formula  space group  functional  remark  total magnetic moment per formula unit [μB]
SnTiO4  P-421m  HSE06 hybrid DFT  -  0.00
Ta3HfC2  P-3m1  DFT-LDA  -  0.00
Gd3Pd6Al2  Im-3m  r2SCAN meta-GGA  -  22.52
HgBiRbF6  P-6  r2SCAN meta-GGA  -  0.00
RbMgPdCl6  C2  r2SCAN+rVV10  -  1.00
W9FeAl  P4/nmm  r2SCAN meta-GGA  -  0.00
TiNd2O5  P21/c  DFT (PBEsol)  4f moments left out  0.00
ThAsO4Cl  C2/c  r2SCAN meta-GGA  -  0.00
ZnAu6Mg8  R-3  r2SCAN meta-GGA  -  0.00
Ag2GeSeS2  Cmc21  r2SCAN meta-GGA  -  0.00
CrSr2BaO5  I4/mcm  r2SCAN+U  -  0.00
Ag5AsS4Br2  Amm2  r2SCAN+rVV10  -  0.00